Calculated properties

MoSiC2 [P3m1] by GGA-PBEsol => conventional cell volume (8 atoms) 91.26 Å³, volume per atom 11.41 Å³
C₄Cl₃CoO₄Pb [R3, No. 146] by r²SCAN+rVV10+SOC => volume of the unit cell (hexagonal axes, 39 atoms) 765.4 Å³, volume per atom 19.63 Å³